Within r2SCAN+rVV10, SrCaI4 [I-4m2] is found to have a conventional cell volume (12 atoms) of 535.7 Å³. MnP-type vanadium monosulfide was studied in CHGNet 0.3.0 (machine-learned potential), where its conventional cell volume (Z = 4) equals 108.0 Å³ and its volume per atom equals 13.50 Å³. As2Ga5NP2 [No. 160] was studied in MACE-MPA-0 (machine-learned potential), where its conventional cell volume (hexagonal axes, 30 atoms) equals 601.7 Å³. AuIn3Mg4 [No. 123] was studied in DFT (r2SCAN), where its conventional cell volume equals 171.9 Å³, its number of formula units Z equals 1 and its volume per atom equals 21.49 Å³. FeSSb [No. 61] was studied in DFT (r2SCAN), where its conventional cell volume (Z = 8) equals 391.4 Å³. Within DFT (r2SCAN), Cu2ZnGeSe4 [I-4] is found to have a conventional cell volume (16 atoms) of 349.1 Å³. As2BIn [No. 156] was studied in DFT (PBE), where its conventional cell volume (Z = 2) equals 168.8 Å³. Within DFT (r2SCAN), Sc2Cu6Ge [C2/m] is found to have a conventional cell volume of 258.2 Å³ and a number of atoms in the cell of 18. Al6Cu5Pt [No. 65] was studied in DFT (PBEsol), where its conventional cell volume (Z = 2) equals 314.2 Å³ and its volume per atom equals 13.09 Å³. Within r2SCAN+rVV10, CaI2 [P-3m1] is found to have a conventional cell volume of 120.5 Å³, a number of formula units Z of 1 and a volume per atom of 40.18 Å³. HfMoN4Ti2 [No. 25] was studied in DFT (r2SCAN), where its conventional cell volume (8 atoms) equals 81.03 Å³. Within MS2, AsAuPb [No. 160] is found to have a conventional cell volume (hexagonal axes, 9 atoms) of 283.5 Å³. Within AM05, Ba2GeLi3 [No. 166] is found to have a conventional cell volume (hexagonal axes, Z = 3) of 510.0 Å³. Within HSEsol+SOC, AlAs2In3N2 [No. 5] is found to have a conventional cell volume of 302.1 Å³ and a number of atoms in the cell of 16. CaMgTe2 [No. 62] was studied in r2SCAN+rVV10, where its conventional cell volume (16 atoms) equals 464.2 Å³. ruthenium aluminide [No. 156] was studied in optB86b-vdW, where its conventional cell volume (4 atoms) equals 57.33 Å³. GeNi2Si [No. 26] was studied in MACE-MPA-0 (machine-learned potential), where its conventional cell volume equals 102.9 Å³ and its number of formula units Z equals 2. Within DFT (PBEsol), AsCa3Cu3PSb [No. 174] is found to have a conventional cell volume (9 atoms) of 169.9 Å³ and a volume per atom of 18.88 Å³. STeW [No. 164] was studied in PBE+D3(BJ), where its conventional cell volume equals 124.0 Å³ and its number of formula units Z equals 2. Within DFT (PBEsol), Cl6GeNa2Sn [No. 146] is found to have a conventional cell volume (hexagonal axes) of 829.2 Å³, a number of formula units Z of 3 and a volume per atom of 27.64 Å³. Within DFT (PBE), AlGaNSb [No. 156] is found to have a conventional cell volume of 75.87 Å³ and a number of formula units Z of 1. Within DFT (r2SCAN), Co4IrPt4 [No. 12] is found to have a conventional cell volume (Z = 2) of 243.9 Å³. Within r2SCAN+rVV10, O6SiSnZr [No. 14] is found to have a conventional cell volume of 398.5 Å³, a number of formula units Z of 4 and a volume per atom of 11.07 Å³. Within DFT (r2SCAN), Al2GeMgN4 [No. 121] is found to have a conventional cell volume (16 atoms) of 176.6 Å³.